DFT results

LuSF (R-3m), CB electrons | r²SCAN+SOC | thermoelectric power at 900 K and a carrier density of 1e+18 cm⁻³ -681 μV/K | thermoelectric power at 900 K and a carrier density of 1e+19 cm⁻³ -483 μV/K | thermoelectric power at 900 K and a carrier density of 1e+20 cm⁻³ -288 μV/K | thermoelectric power at 900 K and a carrier density of 1e+21 cm⁻³ -119 μV/K
AlInTaHf (P4mm) | PET-OMat-S (machine-learned potential) | bulk modulus B0 119 GPa
Pt3SrBa3 (R-3) | r2SCAN | barium electric field gradient (Vzz) 5.08 ×10²¹ V/m² | asymmetry parameter of the electric field gradient at Ba 0.95 | magnitude of CQ(Ba) 29.0 MHz | Ba NQR frequency ν_NQR (highest line) 16.5 MHz | strontium electric field gradient (Vzz) 6.38 ×10²¹ V/m² | asymmetry parameter of the electric field gradient at Sr 0.00
Al3Pd2Ca2 (C2/m) | r2SCAN | C44 69.9 GPa | C55 37.9 GPa | C66 32.4 GPa | C15 -5.1 GPa | C25 -1.8 GPa | C35 31.0 GPa